DFT results

According to r2SCAN, Na3TaSSe3 in R3m has a conventional cell volume (hexagonal axes) of 1057 Å³, a number of formula units Z of 3 and a volume per atom of 44.05 Å³.
According to r2SCAN+rVV10, CuGeAsTe in R3m, no. 160 has a conventional cell volume (hexagonal axes, Z = 3) of 290.5 Å³.
According to HSE06, Al2Ga2P3Sb in Cmm2, no. 35 has a conventional cell volume (16 atoms) of 359.0 Å³ and a volume per atom of 22.44 Å³.
At the HSE06 level, In3Zr5 in Cmmm, no. 65 shows a conventional cell volume of 355.7 Å³ and a number of formula units Z of 2.
According to r2SCAN, Al3Si in Cmmm, no. 65 has a conventional cell volume (Z = 16) of 1132 Å³ and a volume per atom of 17.68 Å³.
At the HSE06 level, Mn3Ba3O7 in Cc, no. 9 shows a conventional cell volume of 808.6 Å³ and a number of atoms in the cell of 52.
At the r2SCAN level, Ni4Ca3Ge4 in I-43m, no. 217 shows a conventional cell volume of 387.4 Å³ and a number of formula units Z of 2.
At the PBEsol level, β′-AgZn in Pm-3m, no. 221 shows a conventional cell volume (Z = 1) of 30.29 Å³.
At the r2SCAN+rVV10 level, Zn3Pt2K2C6 in P-3m1, no. 164 shows a conventional cell volume of 216.7 Å³, a number of formula units Z of 1 and a volume per atom of 16.67 Å³.
At the PBEsol level, ZnHgCd2Se4 in I-4, no. 82 shows a conventional cell volume of 427.4 Å³, a number of formula units Z of 2 and a volume per atom of 26.71 Å³.
At the r2SCAN level, GaAlTe3 in R3c shows a conventional cell volume (hexagonal axes, Z = 6) of 823.4 Å³.
At the r2SCAN+rVV10 level, TlLuS2O8 in C2/m, no. 12 shows a conventional cell volume (24 atoms) of 380.4 Å³ and a volume per atom of 15.85 Å³.
According to PBEsol, BiTiBaNaO6 in F-43m, no. 216 has a conventional cell volume of 528.9 Å³, a number of atoms in the cell of 40 and a volume per atom of 13.22 Å³.
At the PET-MAD-S 1.6+D3(BJ) (machine-learned potential) level, In2TeSe in P2/m, no. 10 shows a conventional cell volume of 259.9 Å³ and a number of formula units Z of 2.
According to r2SCAN, KBa6Sr8GdO32 in P1, no. 1 has a conventional cell volume (Z = 1) of 741.1 Å³.
At the LDA level, CrI2 in Cmc21 (remark: doubtful: it relaxed to a cell whose proportions differ from the given one's by over 8%) shows a conventional cell volume (12 atoms) of 355.9 Å³.
At the r2SCAN level, TiNbS3 in R-3 shows a conventional cell volume (hexagonal axes) of 551.1 Å³, a number of formula units Z of 6 and a volume per atom of 18.37 Å³.
At the PET-OMat-S+D3(BJ) (machine-learned potential) level, C3Se8 in P-1 shows a conventional cell volume of 495.3 Å³ and a number of formula units Z of 2.
According to r2SCAN+rVV10, elpasolite Cs2LiLaCl6 in Fm-3m has a conventional cell volume of 1197 Å³ and a number of atoms in the cell of 40.
According to r2SCAN, Ga2BSbAs2 in P3m1, no. 156 has a conventional cell volume (6 atoms) of 127.4 Å³ and a volume per atom of 21.24 Å³.
According to PET-OMAD-S+D3(BJ) (machine-learned potential), Sn4S7Se in Pm, no. 6 has a conventional cell volume (12 atoms) of 258.1 Å³ and a volume per atom of 21.51 Å³.
According to optPBE-vdW, CdPbF4 in P4/mmm, no. 123 has a conventional cell volume (6 atoms) of 94.45 Å³.
According to r2SCAN, In2PAs in Pmn21, no. 31 has a conventional cell volume of 433.4 Å³ and a number of formula units Z of 4.
At the PBEsol level, PdNiCa2O6 in R3, no. 146 shows a conventional cell volume (hexagonal axes, Z = 3) of 352.5 Å³.